First-principles data

1. low-temperature rhombohedral GaMo4S8: DFT-r2SCAN K0 98 GPa